Calculated properties

## LaHBrI (#160)
DFT (LDA) results
remark: without LO-TO splitting
ω_max(Γ): 1010 cm⁻¹

## TiOs2Sn (#225)
DFT (PBEsol) results
remark: without LO-TO splitting
ω_max(Γ): 221 cm⁻¹

## ordered SnSe0.8Te0.2 (#71)
PET-OMat-S (machine-learned potential) results
remark: without LO-TO splitting
ω_max(Γ): 141 cm⁻¹

## Sc3TiPd4 (I4/mmm)
PET-MAD-S 1.6 (machine-learned potential) results
remark: without LO-TO splitting
ω_max(Γ): 258 cm⁻¹